wurtzite cadmium selenide (space group P63mc) by r2SCAN+D3(BJ) => theoretical direct band gap 1.125 eV [measured: band gap 1.74 eV (300 K)]
GaAl4Sb5 (space group Imm2) by PBE0@PBE => theoretical direct band gap 2.436 eV [measured: Al0.8Ga0.2Sb (alloy, F-43m): band gap 1.49 eV (300 K, cast ingot, p-type 8.6e17 to 2.8e18 cm-3, optical)]